formula	space group	theory	result
Au2La2Ni	C2/m	PET-OMat-S (machine-learned potential)	unit cell volume (20 atoms) 490.1 Å³
Mo2NbTa	Fm-3m	DFT-PBEsol	unit cell volume 260.3 Å³; number of formula units Z 4
Br6In2K3Na	C2/m	r²SCAN+rVV10	unit cell volume 809.0 Å³; number of formula units Z 2; volume per atom 33.71 Å³
AsCsPRu2	Cmcm	DFT (r2SCAN)	unit cell volume (Z = 4) 476.8 Å³
AgAsAuK4Sb	Cm	PET-OMAD-S (machine-learned potential)	unit cell volume 493.5 Å³; number of formula units Z 2; volume per atom 30.84 Å³
AlGaN3Y	P2_1	MACE-MPA-0+D3(BJ) (machine-learned potential)	unit cell volume (12 atoms) 152.8 Å³
Ca4FKNa4O16V4	I-4	DFT (r2SCAN)	unit cell volume 812.4 Å³; number of atoms in the cell 60; volume per atom 13.54 Å³
LaMgY	I4mm	r²SCAN+SOC	unit cell volume 754.0 Å³; number of formula units Z 8
B2 AuLi	-	DFT (r2SCAN)	unit cell volume 30.10 Å³; number of formula units Z 1
Hg2SeTe	I-42m	DFT (r2SCAN)	unit cell volume 1040 Å³; number of formula units Z 8
CTi2	P-3m1	PET-OMAD-S (machine-learned potential)	unit cell volume (3 atoms) 39.02 Å³
CuGaNi2	P4/mmm	DFT (r2SCAN)	unit cell volume (Z = 1) 45.34 Å³
ZrNiSi	P4/nmm	DFT (r2SCAN)	unit cell volume 90.52 Å³; number of atoms in the cell 6; volume per atom 15.09 Å³
Hf5Mo2N8W	Pm	DFT (r2SCAN)	unit cell volume (16 atoms) 178.4 Å³; volume per atom 11.15 Å³
CdMg2O2S	Cm	DFT (r2SCAN)	unit cell volume (24 atoms) 380.3 Å³
Cd2Cu4S3Si2Te5	P1	SevenNet-l3i5+D3(BJ) (machine-learned potential)	unit cell volume (16 atoms) 382.5 Å³